First-principles data

ordered ZrNi2In0.5Al0.5 (P-3m1) / r²SCAN / Zr-4d N(EF) per eV per Zr atom 0.81 / Ni-3d N(EF) per eV per Ni atom 0.43 / In-5s N(EF) per eV per In atom 0.025 / In-5p N(EF) per eV per In atom 0.62 / Al-3p N(EF) per eV per Al atom 0.52
Mg6Ni2Sn (Immm) / r²SCAN / Ni-3d N(EF) per eV per Ni atom 0.53 / Sn-5s N(EF) per eV per Sn atom 0.058 / Sn-5p N(EF) per eV per Sn atom 0.44